| Crystal | Space group | Theory | Result |
|---|---|---|---|
| hexagonal close-packed Ta | - | r2SCAN | unit-cell volume 37.19 Å³; number of atoms in the cell 2 |
| monoclinic ScIrTe<sub>4</sub> | P2/m, No. 10 | r2SCAN+D4 | unit-cell volume (6 atoms) 163.6 Å³; volume per atom 27.26 Å³ |